[r²SCAN] C1 Lu1 Si1 Tc2 (Immm, No. 71): mass density = 9.20 g/cm³, energy relative to competing phases = 122 meV per atom, atomisation energy per atom = 6.27 eV/atom, total DOS at the Fermi energy = 0.61 per eV per atom
[r2SCAN+U] CuMn2O5 (C2/c): mass density = 5.38 g/cm³, energy relative to competing phases = 71 meV per atom
[r2SCAN+rVV10] Be1 Mg1 Se2 (Pna21, No. 33): mass density = 3.75 g/cm³, energy relative to competing phases = 45 meV per atom, atomisation energy per atom = 3.94 eV/atom
[r2SCAN+rVV10] As1 Cu3 Te4 (I-42m, No. 121): mass density = 6.18 g/cm³, energy relative to competing phases = 13 meV per atom, atomisation energy per atom = 3.22 eV/atom, total DOS at the Fermi energy = 0.28 per eV per atom
[r²SCAN] Cu1 Li1 Sc4 (Cmmm, No. 65): mass density = 3.368 g/cm³, mean nearest-neighbour distance = 2.877 Å, lattice constant a = 4.682 Å, cell length b = 11.26 Å, lattice constant c = 4.681 Å, first-shell ⟨d⟩ at the Sc site = 3.160 Å
[r2SCAN+rVV10] non-crystalline Si-B-O-N (cation ratio Si:B = 79:21, N/(N+O) = 0.24) (remark: a learned potential made the glass): ρ = 2.251 g/cm³, E = 79.556 GPa, mean coordination of the cations = 3.746, mean bond length = 1.613 Å, ΔE_form = -2.339 eV/atom
[r²SCAN] Au1 Ra1 (Cmcm, No. 63): mass density = 9.65 g/cm³, energy relative to competing phases = -23 meV per atom, atomisation energy per atom = 3.15 eV/atom, total DOS at the Fermi energy = 0.62 per eV per atom
[r²SCAN] As1 Pd1 Sc1 (Pnma, No. 62): mass density = 7.33 g/cm³, energy relative to competing phases = -21 meV per atom, atomisation energy per atom = 4.88 eV/atom, total DOS at the Fermi energy = 0.03 per eV per atom
[r²SCAN] Fe2CoAl (F-43m): mass density = 7.04 g/cm³, energy relative to competing phases = 69 meV per atom, atomisation energy per atom = 4.63 eV/atom, total DOS at the Fermi energy = 0.80 per eV per atom
[r2SCAN+rVV10] PbIn2S4 (Pnma): mass density = 6.04 g/cm³, energy relative to competing phases = -7 meV per atom, atomisation energy per atom = 3.73 eV/atom [lab value: PbIn2S4 (monoclinic): density 5.5 g/cm³]
[r²SCAN] Al2 Mo1 O8 Sb1 (Cmmm, No. 65) (remark: not the ground state): mass density = 5.468 g/cm³, mean nearest-neighbour distance = 1.907 Å, lattice constant a = 6.287 Å, cell length b = 6.378 Å, lattice constant c = 6.054 Å, average distance from the Al site to its 6 nearest neighbors = 1.924 Å
[r2SCAN+rVV10] MoS3 (P-3m1): mass density = 4.29 g/cm³, energy relative to competing phases = 264 meV per atom, atomisation energy per atom = 4.29 eV/atom, total DOS at the Fermi energy = 0.17 per eV per atom
[r²SCAN] InTaSe2 (P63/mmc): mass density = 7.88 g/cm³, energy relative to competing phases = -10 meV per atom, atomisation energy per atom = 4.58 eV/atom, total DOS at the Fermi energy = 0.42 per eV per atom
[r²SCAN] layered perovskite Sr2RuO4 (I4/mmm, No. 139): mass density = 5.88 g/cm³, energy relative to competing phases = -11 meV per atom, atomisation energy per atom = 5.39 eV/atom, total DOS at the Fermi energy = 0.22 per eV per atom [lab value: density 5.911 g/cm³ (K2NiF4 type)]
[PBEsol] Ag2 Se2 Si1 Te2 Zn1 (C2, No. 5): mass density = 5.741 g/cm³, mean nearest-neighbour distance = 2.466 Å, lattice constant a = 13.66 Å, cell length b = 5.810 Å, lattice constant c = 5.780 Å, angle β between the conventional lattice vectors a and c = 114.4 deg
[r²SCAN] amorphous Fe65B28Ti7 (remark: a learned potential made the glass): ρ = 6.948 g/cm³, ΔE_form = -0.078 eV/atom